Simulation summary

At the HSE06 + SOC level, n-type conduction in perovskite yttrium orthoscandate shows a thermopower at 300 K for a doping level of 1e+18 cm⁻³ of -743 μV K⁻¹, a thermopower at 300 K for a doping level of 1e+19 cm⁻³ of -545 μV K⁻¹, a thermopower at 300 K for a doping level of 1e+20 cm⁻³ of -350 μV K⁻¹ and a thermopower at 300 K for a doping level of 1e+21 cm⁻³ of -175 μV K⁻¹. At the HSE06 + SOC level, holes in Sr2Al2SiO7 in P21 (remark: The holes are so heavy that they may hop rather than move in bands, which the calculation assumes) shows a thermopower at 300 K for a doping level of 1e+18 cm⁻³ of 718 μV K⁻¹, a thermopower at 300 K for a doping level of 1e+19 cm⁻³ of 520 μV K⁻¹, a thermopower at 300 K for a doping level of 1e+20 cm⁻³ of 323 μV K⁻¹ and a thermopower at 300 K for a doping level of 1e+21 cm⁻³ of 139 μV K⁻¹.